Task: estimate the r²SCAN result for orthorhombic Sn2CaO5 (Cmcm).
Answer: unit cell volume 456.3 Å³ and number of formula units Z 4

Task: estimate the r²SCAN result for orthorhombic CoFeMn2P2 (Pmc21).
Answer: unit cell volume (Z = 2) 140.2 Å³

Task: estimate the GGA-PBE result for cubic Pb4TeS3 (Pm-3m).
Answer: unit cell volume 235.9 Å³ and number of formula units Z 1

Task: estimate the GGA-PBEsol result for V3Pt4 (I4/mmm).
Answer: unit cell volume 200.7 Å³ and number of formula units Z 2

Q: What does PBEsol+D3 give for orthorhombic SiSe2?
A: The unit cell volume (Z = 4) is 309.9 Å³ and the volume per atom is 25.83 Å³.

Q: What does PET-MAD-S 1.6+D3(BJ) (machine-learned potential) give for monoclinic ordered Ga0.5Sc0.5N (C2/m)?
A: The unit cell volume (16 atoms) is 164.9 Å³ and the volume per atom is 10.31 Å³.

Q: What does r²SCAN give for hexagonal IrZrP (P-6m2)?
A: The unit cell volume is 49.77 Å³ and the number of atoms in the cell is 3.

Task: estimate the r²SCAN result for Sr2TiNbO6 (P4/mmm).
Answer: unit cell volume (10 atoms) 125.7 Å³

Task: estimate the r²SCAN result for K2SrWO5 (Fmm2).
Answer: unit cell volume (Z = 4) 636.5 Å³

Q: What does vdW-DF2 give for triclinic InCuTeS (P1)?
A: The unit cell volume (Z = 4) is 461.9 Å³.

Q: What does GGA-PBE give for Cs2LiGdI6 (P63mc)?
A: The unit cell volume is 909.4 Å³, the number of atoms in the cell is 20 and the volume per atom is 45.47 Å³.

Q: What does GGA-PBEsol give for A15 AlNb3?
A: The unit cell volume (8 atoms) is 135.8 Å³.

Q: What does r²SCAN give for monoclinic Ti3B2O (C2/m)?
A: The unit cell volume is 258.7 Å³ and the number of atoms in the cell is 24.

Task: estimate the r²SCAN result for tetragonal Sc2Sr3O6 (I4/mmm).
Answer: unit cell volume 332.7 Å³ and number of atoms in the cell 22

Task: estimate the r²SCAN+rVV10 result for trigonal NpHgMgI6 (P312).
Answer: unit cell volume (Z = 1) 398.2 Å³

Task: estimate the r²SCAN result for tetragonal V4NO (I41md).
Answer: unit cell volume (24 atoms) 255.9 Å³ and volume per atom 10.66 Å³